formula; symmetry; case; method; remark; result
Sr3Cu2Sc2O5S2; I4/mmm, no. 139; -; r2SCAN meta-GGA; without LO-TO splitting; highest Γ-point phonon frequency 745 1/cm
Sc2Rh4GaGe; P4/mmm; -; r2SCAN meta-GGA; -; "number of 4p electrons per gallium atom in filled states 2.3; Ga 4p-band center vs. E_F (occupied states) -3.99 eV; number of 4s electrons per germanium atom in filled states 1.4; Ge 4s-band center vs. E_F (occupied states) -10.09 eV; number of 4p electrons per germanium atom in filled states 2.9; Ge 4p-band center vs. E_F (occupied states) -4.57 eV"
YIn; Pnma, no. 62; -; r2SCAN meta-GGA; -; "real relative permittivity (n² − k²) at 633 nm -3.3; imaginary part of the relative permittivity at 633 nm 21"
Cd2OTe; I-42d, no. 122; +3% biaxial strain in the (001) plane, other dimensions held; DFT (PBEsol); -; lowest zone-center optical phonon frequency (negative if imaginary) 46.12 1/cm
ZnSiPSb; Cc, no. 9; -1.5% biaxial strain in the (001) plane; r2SCAN meta-GGA; doubtful; static relative permittivity 13.6
RhSnS; P2_1/c, no. 14; hole carriers; HSE06 with spin–orbit coupling; -; peak thermoelectric power factor per relaxation time at 300 K for a thermopower magnitude of 100 μV/K or more 11 ×10¹⁰ W/(m K² s)
Cu2SiTe3; Imm2; (100) surface, 8.4 Å film; r2SCAN meta-GGA; -; surface energy σ 0.31 J m-2
LaMgAuP2; P3m1; -; r2SCAN meta-GGA; -; "one-dimensional r.m.s. amplitude of vibration of lanthanum atoms at 0 K 0.035 angstrom; one-dimensional r.m.s. amplitude of vibration of magnesium atoms at 0 K 0.059 angstrom; one-dimensional r.m.s. amplitude of vibration of gold atoms at 0 K 0.042 angstrom; one-dimensional r.m.s. amplitude of vibration of phosphorus atoms at 0 K 0.050 angstrom"
orthorhombic barium indate; -; +2.4% uniaxial strain along [100]; DFT (PBEsol); -; lowest zone-center optical phonon frequency (negative if imaginary) 77.76 1/cm
Y2GeNbN5; Cmc2_1, no. 36; hole carriers; r²SCAN with spin–orbit coupling; The undoped crystal's own electrons and holes change the coefficient by 10 μV/K or more up to 10¹⁸ per cm³ at 600 K and up to 10¹⁹ at 900 K, and the second set's often at heavier doping and lower temperature too. Those values, of which some even have their sign reversed, hang on the gap, and on giving electrons and holes the same relaxation time. r2SCAN usually makes a gap too narrow. HSE06 gives these bands a gap of 1.09 eV; peak thermoelectric power factor per relaxation time at 300 K for a thermopower magnitude of 100 μV/K or more 4.3 ×10¹⁰ W/(m K² s)
Sc4CoNi3; P4/mmm; -; PET-OMat-S (machine-learned potential); without LO-TO splitting; highest Γ-point phonon frequency 278 1/cm
BiScSnO5; I4/mmm, no. 139; -; r²SCAN+rVV10; -; average volume per atom 15.7 A^3/atom
LiKO; R3m; -; HSE06 hybrid DFT; -; calculated band gap 3.34 eV
CaMg2Au2In2; R-3m, no. 166; -; r2SCAN meta-GGA; -; "partial DOS of Ca 3d states at E_F per eV and Ca atom 0.42; partial DOS of Au 5d states at E_F per eV and Au atom 0.066; partial DOS of In 5s states at E_F per eV and In atom 0.038; partial DOS of In 5p states at E_F per eV and In atom 0.56"
Ti3C2; C2/m, no. 12; -; r2SCAN meta-GGA; -; "interband ε_2 at 3 eV 12; interband ε_2 at 5 eV 8.8"
SrInP; Pnma, no. 62; -; HSE06 hybrid DFT; -; calculated SOC-corrected band gap 0.00 eV
(111)-oriented NbV5C3 surface; C2/m, no. 12; -; r2SCAN meta-GGA; -; surface energy σ 2.80 J m-2
CaZn(AsO4)F; C2/c; -; r2SCAN meta-GGA; -; "calcium electric field gradient (V_zz) 5.16 ×10²¹ V/m²; asymmetry parameter of the electric field gradient at Ca 0.28; abs(C_Q) for Ca 5.09 MHz; Ca NQR frequency ν_NQR (highest line) 1.08 MHz; zinc electric field gradient (V_zz) 2.57 ×10²¹ V/m²; asymmetry parameter of the electric field gradient at Zn 0.82"
NiAs-type IrSn; P63/mmc; -; optB88-vdW; -; average DOS within approximately ±0.4 eV of the Fermi level 0.430 states/eV per atom
MgFeF5; C2/c, no. 15; -; HSE06 hybrid DFT; -; "largest absolute integrated magnetization in any Fe atomic sphere 4.10 μ_B; largest absolute integrated magnetization in any F atomic sphere 0.10 μ_B"
AgAuBr2; C2/m, no. 12; -; r²SCAN+rVV10 shifted to the HSE06 gap; -; "n (λ = 589 nm, E at 45° to c) 2.27; refractive index along the b axis at 589 nm 2.42; n (λ = 589 nm, E at 41° to a) 2.52"
LaCoSeO6; P312, no. 149; -; r²SCAN+U; -; "one-dimensional r.m.s. amplitude of vibration of lanthanum atoms at 0 K 0.034 angstrom; one-dimensional r.m.s. amplitude of vibration of cobalt atoms at 0 K 0.034 angstrom; one-dimensional r.m.s. amplitude of vibration of selenium atoms at 0 K 0.031 angstrom; one-dimensional r.m.s. amplitude of vibration of oxygen atoms at 0 K 0.054 angstrom"
SnSi2O6; C2/c, no. 15; hole carriers; HSE06 with spin–orbit coupling; -; "thermopower at 300 K for a doping level of 1e+18 cm⁻³ 737 uV/K; thermopower at 300 K for a doping level of 1e+19 cm⁻³ 539 uV/K; thermopower at 300 K for a doping level of 1e+20 cm⁻³ 341 uV/K; thermopower at 300 K for a doping level of 1e+21 cm⁻³ 149 uV/K"
Fr2YInCl6; Fm-3m, no. 225; -; r²SCAN+rVV10; -; "mean Bader basin volume V_Bader of Fr 47.2 Å³; mean Bader basin volume V_Bader of Y 13.6 Å³; mean Bader basin volume V_Bader of In 27.2 Å³; mean Bader basin volume V_Bader of Cl 35.8 Å³"
Ti2GeWN6; P21/c; -; r2SCAN meta-GGA; -; average volume per atom 10.6 A^3/atom
copper indium diselenide (103)/copper cadmium germanium selenide (103) interface; -; -; r²SCAN+rVV10; -; "interfacial work of separation 1.25 J m-2; minimum distance across the interface d_min 2.38 angstrom; interfacial dipole energy 0.379 eV"
SrZnOTe; P6_3mc, no. 186; -; r2SCAN meta-GGA; -; "pressure derivative of the band gap 86.7 meV/GPa; calculated volumetric deformation potential of the energy gap -4.40 eV; calculated dE_g^dir/d ln V -4.40 eV; bulk modulus 50.7 GPa"
K4BeO3; P-1, no. 2; -; r²SCAN with spin–orbit coupling; -; "SOC-induced valence-band spin splitting 0.00 meV; VB spin-splitting coefficient α 0.00 eV Å; spin splitting Δ_CB 0.00 meV; conduction band spin splitting parameter α_c 0.00 eV Å"
Nb3Sb; Pm-3n; (211) surface, ending in Nb over NbSb; r2SCAN meta-GGA; -; isotropic surface stress f (tensile positive) 1.7 N/m
V2W3N5; P-6m2, no. 187; point defect Ti(V), 1 in 8; HSE06 hybrid DFT; doubtful: it includes the strain energy of another functional's geometry; substitution energy E_sub -1.44 eV
LaTiGe; P4/nmm, no. 129; -; PBEsol+DMFT; -; calculated band gap 0.00 eV
CmFePO; P4/nmm, no. 129; -; r2SCAN meta-GGA; -; "iron electric field gradient (V_zz) 2.51 ×10²¹ V/m²; phosphorus electric field gradient (V_zz) -0.77 ×10²¹ V/m²; oxygen electric field gradient (V_zz) 1.19 ×10²¹ V/m²; asymmetry parameter of the electric field gradient at O 0.60"